According to MACE-MPA-0 (machine-learned potential), monoclinic C3LiN3Na2O3 (Cm) has a volume of the unit cell (24 atoms) of 342.4 Å³ and a volume per atom of 14.27 Å³.

According to rev-vdW-DF2, orthorhombic platinum monogermanide (PtGe) (Imm2) has a volume of the unit cell of 313.4 Å³, a number of formula units Z of 8 and a volume per atom of 19.59 Å³.

At the rVV10 level, trigonal S6SnTiZr (P3m1) shows a volume of the unit cell of 199.3 Å³, a number of atoms in the cell of 9 and a volume per atom of 22.14 Å³.

According to r²SCAN+SOC, Sc2Zn3Al (Cm) has a volume of the unit cell of 209.6 Å³ and a number of atoms in the cell of 12.

At the PBEsol level, orthorhombic BiCu6SbSe8 (Amm2) shows a volume of the unit cell of 725.2 Å³, a number of atoms in the cell of 32 and a volume per atom of 22.66 Å³.

At the PBEsol level, triclinic Ga16Pb7Se16Te16Zn (P1) shows a volume of the unit cell (Z = 1) of 1594 Å³ and a volume per atom of 28.47 Å³.

At the PET-OMAD-S (machine-learned potential) level, InPS2Se2 (P1) shows a volume of the unit cell (Z = 1) of 153.6 Å³.

According to PBE, Ca6AsNSb2 (Fm-3m) has a volume of the unit cell (Z = 4) of 1098 Å³.

According to PBEsol, AgSbTe (Pnma) has a volume of the unit cell (Z = 4) of 384.5 Å³.

At the PBEsol level, cubic CuRhScZr (F-43m) shows a volume of the unit cell (Z = 4) of 268.1 Å³ and a volume per atom of 16.76 Å³.

According to r²SCAN+rVV10, tetragonal BiGdSr (I4/mmm) has a volume of the unit cell of 415.1 Å³ and a number of atoms in the cell of 12.

According to PET-OMAD-S (machine-learned potential), orthorhombic C3Ti2Zr (Immm) has a volume of the unit cell of 130.9 Å³, a number of formula units Z of 2 and a volume per atom of 10.91 Å³.

At the PBE+U level, orthorhombic CoFeO4Tl (Pnma) shows a volume of the unit cell (28 atoms) of 347.2 Å³ and a volume per atom of 12.40 Å³.

According to PBEsol, BaMgCdGa2 (F222) has a volume of the unit cell of 1470 Å³, a number of formula units Z of 12 and a volume per atom of 24.49 Å³.

At the r²SCAN level, hexagonal GaO3Sc (P6_3cm) shows a volume of the unit cell (Z = 6) of 326.1 Å³.

At the HSE06 level, tetragonal AlHgInS4 (I-4) shows a volume of the unit cell (Z = 2) of 348.7 Å³.

At the PBEsol level, cubic Mo3Pb (Pm-3n) shows a volume of the unit cell of 133.9 Å³ and a number of atoms in the cell of 8.

At the r²SCAN level, cubic FeNi2S4 (Fd-3m) shows a volume of the unit cell (Z = 8) of 895.4 Å³.

At the SevenNet-l3i5 (machine-learned potential) level, tetragonal PbSc2Zn (P4/mmm) shows a volume of the unit cell of 86.46 Å³, a number of formula units Z of 1 and a volume per atom of 21.61 Å³.

At the PET-OMAD-S (machine-learned potential) level, orthorhombic HfSi2Zr (Pmmn) shows a volume of the unit cell of 139.6 Å³ and a number of formula units Z of 2.

At the LDA level, orthorhombic Al4S4SeTe (Imm2) shows a volume of the unit cell (20 atoms) of 471.3 Å³.

According to GFN1-xTB (tight binding), monoclinic Mo2S8Ti (C2/m) has a volume of the unit cell of 435.2 Å³ and a number of formula units Z of 2.

According to r²SCAN+rVV10, indium monoantimonide (InSb) has a volume of the unit cell of 277.1 Å³, a number of atoms in the cell of 8 and a volume per atom of 34.64 Å³.

At the r²SCAN level, orthorhombic GeO6Pd2 (Pnnm) shows a volume of the unit cell (Z = 2) of 186.7 Å³ and a volume per atom of 10.37 Å³.

According to PBE, tetragonal HfO8Zr3 (P-42m) has a volume of the unit cell of 137.6 Å³ and a number of formula units Z of 1.

At the PBEsol level, orthorhombic B4Ir5Lu2 (Fmmm) shows a volume of the unit cell (44 atoms) of 585.2 Å³ and a volume per atom of 13.30 Å³.

At the r²SCAN level, monoclinic N6Ti5Zr (C2/m) shows a volume of the unit cell (Z = 2) of 239.8 Å³.

According to SG4, orthorhombic HfIn3 (Fmmm) has a volume of the unit cell (16 atoms) of 344.8 Å³.

At the r²SCAN+rVV10 level, tetragonal Co2Se5Y2 (P-4m2) shows a volume of the unit cell (9 atoms) of 209.9 Å³ and a volume per atom of 23.32 Å³.

At the LDA level, trigonal SiZn2 (P-3m1) shows a volume of the unit cell (3 atoms) of 41.58 Å³ and a volume per atom of 13.86 Å³.

According to BEEF-vdW, Al2Si (P-3m1) has a volume of the unit cell (Z = 1) of 55.90 Å³.

According to PBEsol, orthorhombic ordered PtTe0.5S0.5 (Fmmm) (remark: doubtful) has a volume of the unit cell of 701.4 Å³, a number of atoms in the cell of 32 and a volume per atom of 21.92 Å³.